GaRb2F5 (No. 123) by r²SCAN => unit-cell volume 149.8 Å³, number of atoms in the cell 8
ZnLiSeH (No. 166) by LDA (remark: doubtful: it relaxed to a cell whose proportions differ from the given one's by over 8%) => conventional cell volume (hexagonal axes) 350.3 Å³, number of formula units Z 6
BaTlOBr (No. 11) by rev-vdW-DF2 => volume of the conventional unit cell 211.4 Å³, number of formula units Z 2, volume per atom 26.42 Å³
Sc2CaON2 (No. 139) by r²SCAN => conventional cell volume (Z = 2) 146.0 Å³
Mo5Cr3 (No. 229) by TM => unit cell volume 224.8 Å³, number of formula units Z 2
barium zinc tungstate (No. 225) by r²SCAN => unit cell volume (40 atoms) 536.6 Å³
magnesium germanium diphosphide (No. 33) by r²SCAN => volume of the unit cell (Z = 4) 354.2 Å³
Ta2C (Pbcn) by SevenNet-l3i5 (machine-learned potential) => unit cell volume (Z = 4) 169.7 Å³, volume per atom 14.14 Å³